- Mg<sub>2</sub>C<sub>3</sub>(001) surface (Pnnm), Mg<sub>2</sub>C<sub>3</sub> termination above Mg<sub>2</sub>C<sub>3</sub>: DFT (r2SCAN) surface formation energy 1.15 J/m2
- In<sub>5</sub>NiPd<sub>6</sub>(001) surface (Immm), film thickness 12.9 Å: DFT (PBEsol) surface formation energy 0.92 J/m2